r²SCAN run on monoclinic LaHfNbN3 (space group P21/m) finished: ε2^inter(0.5 eV) = 34, ε2^inter(0.75 eV) = 18, ε2^inter(1 eV) = 13, ε2^inter(1.25 eV) = 9.7, ε2^inter(1.5 eV) = 10, ε2^inter(2 eV) = 9.8
r²SCAN run on ScCoIrB2 (space group I-4m2) finished: ε2^inter(3 eV) = 15, ε2^inter(5 eV) = 8.5
r²SCAN run on cubic RuRhIn2 (space group Fm-3m) finished: ε2^inter(0.5 eV) = 16, ε2^inter(0.75 eV) = 14, ε2^inter(1 eV) = 13, ε2^inter(1.25 eV) = 15, ε2^inter(1.5 eV) = 16, ε2^inter(2 eV) = 21
r2SCAN+rVV10 run on monoclinic KTa2Te4 (space group C2/m) finished: ε2^inter(0.5 eV) = 7.4, ε2^inter(0.75 eV) = 19, ε2^inter(1 eV) = 10, ε2^inter(1.25 eV) = 5.8, ε2^inter(1.5 eV) = 5.4, ε2^inter(2 eV) = 6.5
r²SCAN run on rhombohedral Ag2Au3F6 (space group R-3c) finished: ε2^inter(3 eV) = 2.2, ε2^inter(5 eV) = 3.4
r²SCAN run on orthorhombic La6Mg5In (space group Cmmm) finished: ε2^inter(3 eV) = 10, ε2^inter(5 eV) = 4.7
r²SCAN run on monoclinic PdSe2 (space group C2/m) finished: ε2^inter(3 eV) = 11, ε2^inter(5 eV) = 4.2
r²SCAN run on hexagonal Ba2Sr3InGa5 (space group P-6m2) finished: ε2^inter(3 eV) = 11, ε2^inter(5 eV) = 5.6
r2SCAN+U run on tetragonal MnSbO4 (space group I41md) finished: ε2^inter(0.5 eV) = 7.6, ε2^inter(0.75 eV) = 7.3, ε2^inter(1 eV) = 2.9, ε2^inter(1.25 eV) = 1.2, ε2^inter(1.5 eV) = 1.0, ε2^inter(2 eV) = 1.5
r²SCAN run on tetragonal YMg8Cu4 (space group I4/mmm) finished: ε2^inter(0.5 eV) = 146, ε2^inter(0.75 eV) = 64, ε2^inter(1 eV) = 34, ε2^inter(1.25 eV) = 20, ε2^inter(1.5 eV) = 13, ε2^inter(2 eV) = 15
r²SCAN run on orthorhombic HfTi2NiRh2Al3 (space group Amm2) finished: ε2^inter(0.5 eV) = 29, ε2^inter(0.75 eV) = 35, ε2^inter(1 eV) = 62, ε2^inter(1.25 eV) = 42, ε2^inter(1.5 eV) = 34, ε2^inter(2 eV) = 25
r2SCAN+rVV10 run on trigonal Si2Te3 (space group P-31m) finished: ε2^inter(0.5 eV) = 5.6, ε2^inter(0.75 eV) = 6.4, ε2^inter(1 eV) = 3.1, ε2^inter(1.25 eV) = 3.4, ε2^inter(1.5 eV) = 5.3, ε2^inter(2 eV) = 8.2
r²SCAN run on cubic TaCo4Au (space group F-43m) finished: ε2^inter(0.5 eV) = 95, ε2^inter(0.75 eV) = 56, ε2^inter(1 eV) = 47, ε2^inter(1.25 eV) = 38, ε2^inter(1.5 eV) = 28, ε2^inter(2 eV) = 22
r²SCAN run on monoclinic TaSb2 (space group C2/m) finished: ε2^inter(3 eV) = 22, ε2^inter(5 eV) = 16
r²SCAN run on tetragonal NiPdP (space group P4/nmm) finished: ε2^inter(3 eV) = 14, ε2^inter(5 eV) = 7.8
r²SCAN run on orthorhombic La5NiGe2 (space group Pbam) finished: ε2^inter(0.5 eV) = 50, ε2^inter(0.75 eV) = 41, ε2^inter(1 eV) = 33, ε2^inter(1.25 eV) = 27, ε2^inter(1.5 eV) = 26, ε2^inter(2 eV) = 18